First-principles data

At the r²SCAN level, K<sub>2</sub>MgCl<sub>3</sub>F (Immm) shows a distance to the convex hull of 37 meV per atom, a cohesive energy of 3.71 eV/atom and a density ρ of 2.35 g/cc.

According to r2SCAN+U, V<sub>2</sub>F<sub>7</sub> (P2<sub>1</sub>) has a distance to the convex hull of 66 meV per atom and a density ρ of 3.06 g/cc.

According to r2SCAN+rVV10, PaZrI6 (P-31m) has a distance to the convex hull of 0.0 meV per atom, a cohesive energy of 3.81 eV/atom, a density ρ of 5.46 g/cc and a formation energy with SOC of -1.096 eV/atom.

According to r2SCAN+U, K<sub>2</sub>MoF<sub>6</sub> (P-3m1) has a distance to the convex hull of 0.0 meV per atom and a density ρ of 3.53 g/cc.

At the r²SCAN level, La<sub>2</sub>MgO<sub>4</sub> (I4/mmm) shows a distance to the convex hull of 42 meV per atom, a cohesive energy of 6.43 eV/atom and a density ρ of 6.40 g/cc.

According to r2SCAN+U, La<sub>3</sub>PuO<sub>7</sub> (Cmcm) has a distance to the convex hull of 0.0 meV per atom and a density ρ of 7.23 g/cc.

According to r²SCAN, KCrHfS4 (Pm) has a distance to the convex hull of 0.0 meV per atom, a cohesive energy of 4.77 eV/atom, a density ρ of 3.90 g/cc and a formation energy with SOC of -1.550 eV/atom.

At the r2SCAN+rVV10 level, C<sub>9</sub>H<sub>4</sub>N<sub>2</sub>O<sub>4</sub>Pb (P2<sub>1</sub>/c) shows a distance to the convex hull of 168 meV per atom, a cohesive energy of 5.59 eV/atom, a density ρ of 3.36 g/cc and a formation energy with SOC of -0.427 eV/atom.

According to r²SCAN, Gd<sub>3</sub>YV<sub>4</sub>O<sub>16</sub> (C222) has a distance to the convex hull of 1 meV per atom, a cohesive energy of 6.61 eV/atom and a density ρ of 5.18 g/cc.

At the r2SCAN+rVV10 level, ErYCBr<sub>2</sub> (P3m1) (remark: 4f levels left out) shows a distance to the convex hull of 2 meV per atom and a density ρ of 6.11 g/cc.

At the r2SCAN+U level, BaMo(PO4)2 (P-1) shows a distance to the convex hull of 0.0 meV per atom and a density ρ of 4.12 g/cc.

At the r²SCAN level, BaSc<sub>2</sub>(P<sub>2</sub>O<sub>7</sub>)<sub>2</sub> (P-1) shows a distance to the convex hull of 0.0 meV per atom, a cohesive energy of 6.01 eV/atom and a density ρ of 3.15 g/cc.

At the r2SCAN+U level, Ca<sub>2</sub>ScPuO<sub>6</sub> (P2<sub>1</sub>/c) shows a distance to the convex hull of 21 meV per atom and a density ρ of 5.86 g/cc.

At the r2SCAN+rVV10 level, BaCaMgSe3 (Cmcm) shows a distance to the convex hull of 49 meV per atom, a cohesive energy of 4.42 eV/atom and a density ρ of 4.32 g/cc.

At the r2SCAN+rVV10 level, Ba<sub>2</sub>HgBiP (P2<sub>1</sub>/m) shows a distance to the convex hull of 6 meV per atom, a cohesive energy of 3.23 eV/atom, a density ρ of 6.57 g/cc and a formation energy with SOC of -0.992 eV/atom.

According to r2SCAN+U, Rb<sub>2</sub>Pu<sub>3</sub>ZrO<sub>12</sub> (R-3) has a distance to the convex hull of 117 meV per atom and a density ρ of 5.99 g/cc.

According to r2SCAN+rVV10, C<sub>21</sub>H<sub>18</sub>O<sub>7</sub> (P1) has a distance to the convex hull of 251 meV per atom, a cohesive energy of 5.13 eV/atom and a density ρ of 1.53 g/cc.

According to r²SCAN, PtSiP (Pbca) has a distance to the convex hull of 35 meV per atom, a cohesive energy of 5.19 eV/atom, a density ρ of 8.81 g/cc and a formation energy with SOC of -0.608 eV/atom.

At the r²SCAN level, CsAgAc<sub>2</sub>F<sub>8</sub> (P2/m) shows a distance to the convex hull of 89 meV per atom, a cohesive energy of 5.12 eV/atom, a density ρ of 5.97 g/cc and a formation energy with SOC of -3.643 eV/atom.

At the r2SCAN+rVV10 level, TlLuMnSe<sub>3</sub> (Cmcm) shows a distance to the convex hull of 31 meV per atom, a cohesive energy of 4.39 eV/atom, a density ρ of 7.14 g/cc and a formation energy with SOC of -1.278 eV/atom.

According to r2SCAN+rVV10, Sr<sub>3</sub>CaSb<sub>2</sub>S (Immm) has a distance to the convex hull of 77 meV per atom, a cohesive energy of 3.92 eV/atom, a density ρ of 3.98 g/cc and a formation energy with SOC of -1.531 eV/atom.

At the r2SCAN+rVV10 level, Ag<sub>8</sub>SnTe<sub>6</sub> (Pmn2<sub>1</sub>) shows a distance to the convex hull of 44 meV per atom, a cohesive energy of 2.99 eV/atom, a density ρ of 7.20 g/cc and a formation energy with SOC of -0.062 eV/atom.

At the r²SCAN level, Ra<sub>4</sub>NpN<sub>5</sub> (I4) shows a distance to the convex hull of 36 meV per atom, a cohesive energy of 4.16 eV/atom, a density ρ of 9.18 g/cc and a formation energy with SOC of -0.780 eV/atom.